We ran DFT-r2SCAN on Lu1 Pu1 Se2 (space group R-3m) and found that its energy above hull is 0.0 meV/atom, its cohesive energy is 5.06 eV/atom, its states at Fermi level is 0.89 per eV per atom, its unenhanced Sommerfeld coefficient is 8.36 mJ/(mol K²), its density is 10.01 g/cm³ and its formation energy with spin-orbit coupling is -1.857 eV/atom.

We ran DFT-r2SCAN on Ca1 La2 O6 Rh1 (space group P2_1/c) and found that its isochoric heat capacity (50 K) is 37 J/(mol K), its isochoric heat capacity (100 K) is 92 J/(mol K), its isochoric heat capacity (200 K) is 168 J/(mol K), its isochoric heat capacity (298 K) is 204 J/(mol K), its isochoric heat capacity (600 K) is 236 J/(mol K) and its isochoric heat capacity (1000 K) is 244 J/(mol K).

We ran DFT-r2SCAN on F6 Pd1 Zn1 (space group R-3) and found that its vibrational entropy (50 K) is 12.8 J/(mol K), its vibrational entropy (100 K) is 48.8 J/(mol K), its vibrational entropy (200 K) is 123.2 J/(mol K), its vibrational entropy (298 K) is 183.2 J/(mol K), its vibrational entropy (600 K) is 308.0 J/(mol K) and its vibrational entropy (1000 K) is 406.4 J/(mol K).

When Al1 Lu3 O6 (space group Cmc2_1) is calculated with DFT-r2SCAN, the vibrational entropy (50 K) is 15 J/(mol K), the vibrational entropy (100 K) is 52 J/(mol K), the vibrational entropy (200 K) is 131 J/(mol K), the vibrational entropy (298 K) is 199 J/(mol K), the vibrational entropy (600 K) is 348 J/(mol K) and the vibrational entropy (1000 K) is 470 J/(mol K).

We ran PBEsol+DMFT on Mo3Ge (space group Pm-3m) and found that its electronic heat capacity coefficient γ is 8.700 mJ/(mol K²).

We ran DFT-r2SCAN on Mn1 Sc1 Sn1 (space group P-62m) and found that its energy above hull is 8 meV/atom, its cohesive energy is 3.97 eV/atom, its states at Fermi level is 0.66 per eV per atom, its unenhanced Sommerfeld coefficient is 4.62 mJ/(mol K²), its density is 5.89 g/cm³ and its formation energy with spin-orbit coupling is -0.467 eV/atom.

When laurionite-type lead hydroxide bromide (Pb(OH)Br) is calculated with DFT-r2SCAN, the vibrational entropy (50 K) is 29.6 J/(mol K), the vibrational entropy (100 K) is 61.2 J/(mol K), the vibrational entropy (200 K) is 104.0 J/(mol K), the vibrational entropy (298 K) is 134.0 J/(mol K), the vibrational entropy (600 K) is 192.4 J/(mol K) and the vibrational entropy (1000 K) is 238.0 J/(mol K).

We ran PBEsol+DMFT on V3CP (space group Cmcm) (+0.5% biaxial strain in the (001) plane) and found that its electronic heat capacity coefficient γ is 11.695 mJ/(mol K²).

When Sc6InP2Se3 (space group C2/m) is calculated with DFT-r2SCAN, the energy above hull is 92 meV/atom, the cohesive energy is 4.96 eV/atom, the states at Fermi level is 0.35 per eV per atom, the unenhanced Sommerfeld coefficient is 9.8 mJ/(mol K²) and the density is 4.58 g/cm³.

We ran r²SCAN+rVV10 on Cs2NaPbP2 (space group Ibam) and found that its energy above hull is 93 meV/atom, its cohesive energy is 2.57 eV/atom, its states at Fermi level is 0.28 per eV per atom, its unenhanced Sommerfeld coefficient is 3.96 mJ/(mol K²), its density is 4.75 g/cm³ and its formation energy with spin-orbit coupling is -0.406 eV/atom.

We ran PBEsol+DMFT on Co1 Pt3 Se8 (space group R-3m) and found that its electronic heat capacity coefficient γ is 10.72 mJ/(mol K²).

We ran DFT-r2SCAN on Gd2 O5 Re1 (space group P4/n) and found that its vibrational entropy (50 K) is 15.2 J/(mol K), its vibrational entropy (100 K) is 51.2 J/(mol K), its vibrational entropy (200 K) is 121.6 J/(mol K), its vibrational entropy (298 K) is 180.0 J/(mol K), its vibrational entropy (600 K) is 302.4 J/(mol K) and its vibrational entropy (1000 K) is 400.8 J/(mol K).